tetraindium triselenide (In4Se3) [No. 58], (010) surface plane, outermost layer InSe, subsurface In and Se by r²SCAN+rVV10 -> surface energy 0.38 J m-2